Within GGA-PBEsol, In2Al2PSb3 in #115 is found to have a lowest optical phonon at the zone centre (negative if imaginary) of 40.94 cm⁻¹, a mean linear thermal expansion coefficient at 300 K of 4.655 10⁻⁶/K, a mean Grüneisen parameter at 300 K of 0.570, a heat capacity at constant pressure at 300 K of 185.68 J/(mol K) and an entropy at 298.15 K of 287.44 J/(mol K).